TcRu$_{5}$B$_{12}$ [P$\bar{6}$2m, no. 189] was studied in DFT (PBEsol), where its volume of the unit cell equals 157.5 Å³, its number of formula units Z equals 1 and its volume per atom equals 8.750 Å³.
Ca$_{4}$Pd$_{3}$Ge [Pmm2, no. 25] was studied in DFT (r2SCAN), where its volume of the unit cell (8 atoms) equals 192.8 Å³.
Within DFT (r2SCAN), ordered Ba$_{0.5}$Ca$_{0.5}$TiO$_{3}$ [R3, no. 146] is found to have a volume of the unit cell (hexagonal axes) of 730.8 Å³ and a number of atoms in the cell of 60.
BaCa(O$_{2}$)$_{2}$ [P2$_{1}$/c, no. 14] was studied in DFT (r2SCAN), where its volume of the unit cell equals 350.6 Å³ and its number of formula units Z equals 4.
Rb$_{3}$SbSe$_{3}$ [P2$_{1}$3, no. 198] was studied in DFT (r2SCAN), where its volume of the unit cell equals 1073 Å³, its number of formula units Z equals 4 and its volume per atom equals 38.32 Å³.
Within DFT (r2SCAN), Ta$_{4}$NbW [P4/mmm, no. 123] is found to have a volume of the unit cell of 106.0 Å³ and a number of formula units Z of 1.
Within DFT (r2SCAN), W2N3 [P63/mmc] is found to have a volume of the unit cell (Z = 2) of 115.3 Å³.
Within DFT (r2SCAN), Cs$_{2}$CoO$_{3}$ [C2/m, no. 12] is found to have a volume of the unit cell (Z = 4) of 530.6 Å³.